With HSE06 + spin-orbit coupling, we obtain for ZnWN2 (P63/mmc) an intrinsic Seebeck coefficient at 600 K with DOS scattering of 476 μV/K and an intrinsic Seebeck coefficient at 900 K with DOS scattering of 342 μV/K. Calculations on InSiS3 (C2/m) with r2SCAN + spin-orbit coupling yield an intrinsic Seebeck coefficient at 900 K with DOS scattering of -964 μV/K. With r2SCAN + spin-orbit coupling, we obtain for InSbTe<sub>2</sub> (R3m, rhombohedral) (remark: The undoped crystal's own electrons and holes change the coefficient by 10 μV/K or more up to 10²⁰ per cm³ at 300 K, up to 10²⁰ at 600 K and up to 10²⁰ at 900 K, and the second set's often at heavier doping and lower temperature too. Those values hang on the overlap, and on giving electrons and holes the same relaxation time. r2SCAN can close a real gap. HSE06 gives these bands no gap) an intrinsic Seebeck coefficient at 300 K with DOS scattering of -7 μV/K and an intrinsic Seebeck coefficient at 600 K with DOS scattering of -2 μV/K. Calculations on MgZrPt2Sb2 (I-42d) with HSE06 + spin-orbit coupling yield an intrinsic Seebeck coefficient at 300 K with DOS scattering of -174 μV/K, an intrinsic Seebeck coefficient at 600 K with DOS scattering of -69 μV/K and an intrinsic Seebeck coefficient at 900 K with DOS scattering of 7 μV/K. Calculations on CrO<sub>12</sub>W<sub>3</sub> (P1, triclinic) with r2SCAN + spin-orbit coupling yield an intrinsic Seebeck coefficient at 900 K with DOS scattering of 583 μV/K. Calculations on AgPt<sub>2</sub>S<sub>4</sub> (P2/m, monoclinic) with r2SCAN + spin-orbit coupling (remark: The undoped crystal's own electrons and holes change the coefficient by 10 μV/K or more up to 10¹⁸ per cm³ at 600 K and up to 10¹⁹ at 900 K, and the second set's often at heavier doping and lower temperature too. Those values, of which some even have their sign reversed, hang on the gap, and on giving electrons and holes the same relaxation time. r2SCAN usually makes a gap too narrow. HSE06 gives these bands a gap of 1.12 eV) yield an intrinsic Seebeck coefficient at 300 K with DOS scattering of -578 μV/K, an intrinsic Seebeck coefficient at 600 K with DOS scattering of -267 μV/K and an intrinsic Seebeck coefficient at 900 K with DOS scattering of -182 μV/K. Calculations on cobalt arsenic sulfide (P2<sub>1</sub>3, cubic) with r2SCAN + spin-orbit coupling (remark: The undoped crystal's own electrons and holes change the coefficient by 10 μV/K or more up to 10¹⁸ per cm³ at 900 K, and the second set's often at heavier doping and lower temperature too. Those values hang on the gap, and on giving electrons and holes the same relaxation time. r2SCAN usually makes a gap too narrow. HSE06 gives these bands a gap of 1.72 eV) yield an intrinsic Seebeck coefficient at 600 K with DOS scattering of 797 μV/K and an intrinsic Seebeck coefficient at 900 K with DOS scattering of 450 μV/K. Calculations on CuScSe<sub>3</sub>Sr (P2<sub>1</sub>/m, monoclinic) with HSE06 + spin-orbit coupling yield an intrinsic Seebeck coefficient at 600 K with DOS scattering of -604 μV/K and an intrinsic Seebeck coefficient at 900 K with DOS scattering of -492 μV/K. With HSE06 + spin-orbit coupling, we obtain for B2 FeTi an intrinsic Seebeck coefficient at 300 K with DOS scattering of 2 μV/K, an intrinsic Seebeck coefficient at 600 K with DOS scattering of 5 μV/K and an intrinsic Seebeck coefficient at 900 K with DOS scattering of 11 μV/K. Calculations on CaSb<sub>2</sub>Te<sub>4</sub> (R-3m, rhombohedral) with r2SCAN + spin-orbit coupling (remark: The undoped crystal's own electrons and holes change the coefficient by 10 μV/K or more up to 10¹⁸ per cm³ at 600 K and up to 10¹⁹ at 900 K, and the second set's often at heavier doping and lower temperature too. Those values, of which some even have their sign reversed, hang on the gap, and on giving electrons and holes the same relaxation time. r2SCAN usually makes a gap too narrow. HSE06 gives these bands a gap of 0.53 eV) yield an intrinsic Seebeck coefficient at 300 K with DOS scattering of -265 μV/K, an intrinsic Seebeck coefficient at 600 K with DOS scattering of -173 μV/K and an intrinsic Seebeck coefficient at 900 K with DOS scattering of -117 μV/K. With r2SCAN + spin-orbit coupling, we obtain for caesium bismuthide (Fm-3m, cubic) (remark: The undoped crystal's own electrons and holes change the coefficient by 10 μV/K or more up to 10¹⁸ per cm³ at 600 K and up to 10¹⁹ at 900 K, and the second set's often at heavier doping and lower temperature too. Those values, of which some even have their sign reversed, hang on the gap, and on giving electrons and holes the same relaxation time. r2SCAN usually makes a gap too narrow. HSE06 gives these bands a gap of 0.54 eV) an intrinsic Seebeck coefficient at 600 K with DOS scattering of -489 μV/K and an intrinsic Seebeck coefficient at 900 K with DOS scattering of -317 μV/K. Calculations on rock-salt tin monotelluride with HSE06 + spin-orbit coupling yield an intrinsic Seebeck coefficient at 300 K with DOS scattering of 139 μV/K, an intrinsic Seebeck coefficient at 600 K with DOS scattering of 96 μV/K and an intrinsic Seebeck coefficient at 900 K with DOS scattering of 77 μV/K.